Ti2In2N(0001) surface in R-3m, outermost layer In, subsurface Ti by DFT (r2SCAN) → E_vac − EF 3.97 eV
ZrNb3N4(11-20) surface in P-6m2, 6.0 Å slab by DFT-PBEsol → E_vac − EF 3.84 eV
TmNiGa2(001) surface in Cmcm, outermost layer Ga, subsurface TmNi by DFT (r2SCAN) → E_vac − EF 4.31 eV
Ru2NbIn(100) surface in Fm-3m, outermost layer a half layer of Ru, subsurface NbIn by DFT (r2SCAN) → E_vac − EF 3.63 eV
Nb3GaC(130) surface in Cmcm, outermost layer Ga, subsurface Nb by DFT (r2SCAN) → E_vac − EF 4.39 eV
Nb3Te in Pm-3n, (110) surface, ending in Nb over Nb and Nb by DFT (r2SCAN) → E_vac − EF 3.51 eV
Ta6Zn7 in R-3m, (10-11) surface, 12.8 Å film by r²SCAN+SOC → E_vac − EF 4.08 eV
Sn2TeSe in R3m, (0001) surface, ending in Sn over Te by r²SCAN+rVV10 → E_vac − EF 3.41 eV
TiAuAl2(101) surface in P4/mmm by DFT (r2SCAN) → E_vac − EF 4.27 eV
Pd6InBi2, (10-10)-oriented film, about 13 Å thick, orientation given in the ordered crystal's axes, with nickel in place of the outermost palladium by hybrid DFT (HSE06) → E_vac − EF 4.33 eV
YZn12(110) surface in I4/mmm, outermost layer a half layer of Zn, subsurface 2 Zn and 2 Zn by DFT (r2SCAN) → E_vac − EF 4.49 eV
BaAu2GaSi in P4/nmm, (100) surface, 4.5 Å film by hybrid DFT (HSE06) (remark: doubtful) → E_vac − EF 2.85 eV